Computed values

Q: What does r²SCAN give for Y3RuI3 (P21/m)?
A: The magnetic moment is 0.00 μB per formula unit.

Q: What does HSEsol give for Pt8CuCo (No. 65) (remark: another spin order may be lower)?
A: The total magnetic moment is 5.46 μB per formula unit.

Q: What does r²SCAN give for Rh4FeSi2 (No. 166) (remark: the magnetic order is undecided)?
A: The total spin moment per formula unit is 4.25 μB.

Task: estimate the r²SCAN result for Mg4HfN4 (P-3m1).
Answer: total magnetic moment 0.00 μB per formula unit

Task: estimate the r²SCAN result for Sc4GeTe4 (C2/m).
Answer: magnetic moment 0.00 μB per formula unit

Task: estimate the r²SCAN+rVV10 result for MoCd7Hg8Te8S8 (No. 1).
Answer: total spin moment 0.00 μB per formula unit

Q: What does r²SCAN+rVV10 give for Cr3LaAs3 (No. 11)?
A: The total spin moment per formula unit is 0.00 μB.

Task: estimate the r²SCAN result for Mg2Ca2As2O (No. 12).
Answer: total spin moment per formula unit 0.00 μB

Q: What does r²SCAN+rVV10 give for PdK2As2 (No. 63)?
A: The net magnetic moment is 0.00 μB/formula unit.

Task: estimate the PBEsol result for MnVO3 (No. 155) (remark: another spin order may be lower).
Answer: total magnetic moment 6.00 μB per formula unit

Q: What does PBE give for KH4F5 (I41/a)?
A: The magnetic moment is 0.00 μB per formula unit.

Q: What does r²SCAN+rVV10 give for At2ICl (No. 6)?
A: The net moment per formula unit is 0.00 μB.

Task: estimate the r²SCAN result for Cd4MgSc3 (No. 229).
Answer: total spin moment per formula unit 0.00 μB

Q: What does r²SCAN+rVV10 give for IrCrTe (No. 38)?
A: The magnetic moment per formula unit is 0.30 μB.

Task: estimate the r²SCAN result for SnCuCa (No. 194).
Answer: magnetic moment 0.00 μB per formula unit

Q: What does r²SCAN give for Ta3B8 (No. 69)?
A: The total spin moment is 0.00 μB/formula unit.

Q: What does optB86b-vdW give for Cr2O3 (R-3c) (remark: in its own antiferromagnetic order)?
A: The total magnetic moment per formula unit is 0.00 μB.

Task: estimate the r²SCAN+rVV10 result for Y2BaO4 (No. 62).
Answer: magnetic moment 0.00 μB/formula unit

Q: What does r²SCAN give for MoGa7Si8O28 (No. 1) (remark: the magnetic order is undecided)?
A: The total spin moment is 3.00 μB per formula unit.

Q: What does r²SCAN give for TiGe2Si9N16 (No. 6)?
A: The magnetic moment per formula unit is 0.00 μB.

Q: What does r²SCAN give for Li2ZnSi (P63/mmc)?
A: The total spin moment per formula unit is 0.00 μB.

Task: estimate the r²SCAN+rVV10 result for TaEuK5P4 (No. 9).
Answer: total magnetic moment 7.00 μB per formula unit

Task: estimate the r²SCAN result for Ir3YSi2 (No. 191).
Answer: magnetic moment 0.00 μB per formula unit

Task: estimate the PBE result for L12 Zn3Mn (remark: not the ground state).
Answer: magnetic moment 2.63 μB/formula unit

Task: estimate the PBEsol result for ZnCoCa2O2S2 (No. 156) (remark: another spin order may be lower).
Answer: net moment per formula unit 2.75 μB

Q: What does r²SCAN give for TaTiO4 (No. 65)?
A: The magnetic moment is 0.79 μB/formula unit.

Task: estimate the r²SCAN result for Ti3S (No. 86).
Answer: net moment 0.00 μB/formula unit

Q: What does PBE give for CuLaO3 (No. 167)?
A: The magnetic moment is 0.00 μB per formula unit.

Q: What does optB86b-vdW give for YTlF6 (No. 187)?
A: The net moment per formula unit is 0.00 μB.

Task: estimate the r²SCAN result for Gd4Ba3O9 (No. 146).
Answer: net moment 0.00 μB/formula unit

Task: estimate the HSE06 result for HfRuFeAl (F-43m) (remark: other calculations of this phase find no net moment).
Answer: total magnetic moment per formula unit 1.01 μB

Q: What does PBEsol give for CuCo4Mo (No. 97) (remark: another spin order may be lower)?
A: The net magnetic moment is 2.45 μB/formula unit.